| Formula | Space group | Functional | Mean interatomic distance between antimony and its 4 nearest neighbouring atoms [Å] |
|---|---|---|---|
| Mo₃WP₆Sb₂ | Cm, no. 8 | r2SCAN meta-GGA | 2.646 |